First-principles data

* BaZn2Ge2O7 (Cmcm): GGA-PBEsol unit cell volume 724.3 Å³, number of atoms in the cell 48, volume per atom 15.09 Å³